First-principles data

When chlorine at the oxygen position (ClO) in Pb2B2O5 (space group P1) (crystallographic site 1a located at 0.9, 0.43, 0.41) is calculated with r2SCAN with HSE06 band edges, the unpaired electrons (charge +1) is 0.00, the unpaired electrons (charge 0) is 1 and the unpaired electrons (charge -1) is 0.00.
We ran r2SCAN shifted to the HSE06 gap on BaPtV2O8 (space group P-3) and found that its refractive index at long wavelengths is 2.17, its electronic permittivity is 4.69, its refractive index at 589 nm is 2.26, its birefringence at long wavelengths is 0.012, its birefringence at 589 nm is 0.040 and its Abbe number is 17.
When Ru2AlSn (space group P4/mmm) is calculated with DFT-r2SCAN, the electrons per atom (filled shells, Sn 5p) is 2.5 and the band centre from the Fermi level (filled shells, Sn 5p) is -4.38 eV.
When CeTiGe (space group I4/mmm) is calculated with DFT-r2SCAN, the formation energy is -0.72 eV per atom.